Calculated properties

CsIn5S8 (C2/m) by r2SCAN -> elastic constant (C46) -2.9 GPa
NaPb2IO6 (P21/c) by r2SCAN -> elastic constant (C11) 88.3 GPa, elastic constant (C12) 54.5 GPa, elastic constant (C13) 40.5 GPa, elastic constant (C22) 125 GPa, elastic constant (C23) 43.5 GPa, elastic constant (C33) 104 GPa
silver magnesium tin selenide (AgMgSnSe4) (No. 74) by r²SCAN+rVV10 -> elastic constant (C44) 10.7 GPa, elastic constant (C55) 22.2 GPa, elastic constant (C66) 17.3 GPa
ZnAlON (No. 29) by r2SCAN -> elastic constant (C11) 236 GPa, elastic constant (C12) 108 GPa, elastic constant (C13) 89.8 GPa, elastic constant (C22) 206 GPa, elastic constant (C23) 90.6 GPa, elastic constant (C33) 222 GPa
C26H26O8 (No. 2) by r²SCAN+rVV10 -> elastic constant (C44) 6.3 GPa, elastic constant (C55) 5.7 GPa, elastic constant (C66) 9.5 GPa, elastic constant (C14) 0.0 GPa, elastic constant (C15) 1.3 GPa, elastic constant (C16) -1.6 GPa
indium tin fluoride (InSnF3) (No. 63) by r²SCAN+rVV10 -> elastic constant (C44) 1.6 GPa, elastic constant (C55) 18.8 GPa, elastic constant (C66) 12.4 GPa
YPdPb (P-62m) by r2SCAN -> elastic constant (C11) 148 GPa, elastic constant (C12) 61.0 GPa, elastic constant (C13) 74.8 GPa, elastic constant (C33) 111 GPa, elastic constant (C44) 51.0 GPa
calcium aluminum rhodium oxide (Ca2AlRhO6) (No. 14) by r2SCAN -> elastic constant (C44) 113 GPa, elastic constant (C55) 96.8 GPa, elastic constant (C66) 87.6 GPa, elastic constant (C15) -4.4 GPa, elastic constant (C25) -5.1 GPa, elastic constant (C35) 7.9 GPa
yttrium bismuth telluride (Y4Bi3Te) (No. 139) by r²SCAN+rVV10 -> elastic constant (C11) 155 GPa, elastic constant (C12) 16.7 GPa, elastic constant (C13) 16.8 GPa, elastic constant (C33) 155 GPa, elastic constant (C44) 25.5 GPa, elastic constant (C66) 25.5 GPa
silver metaphosphate (No. 62) by r2SCAN -> elastic constant (C11) 75.9 GPa, elastic constant (C12) -2.4 GPa, elastic constant (C13) 12.2 GPa, elastic constant (C22) 26.5 GPa, elastic constant (C23) 1.2 GPa, elastic constant (C33) 24.6 GPa
germanium monosulfide (No. 156) by r²SCAN+rVV10 -> elastic constant (C11) 91.1 GPa, elastic constant (C12) 22.5 GPa, elastic constant (C13) 11.8 GPa, elastic constant (C33) 20.6 GPa, elastic constant (C44) 8.9 GPa, elastic constant (C14) 1.1 GPa
CuAuSe2S2 (No. 11) by r2SCAN -> elastic constant (C11) 35.9 GPa, elastic constant (C12) 29.4 GPa, elastic constant (C13) 31.2 GPa, elastic constant (C22) 100 GPa, elastic constant (C23) 24.4 GPa, elastic constant (C33) 152 GPa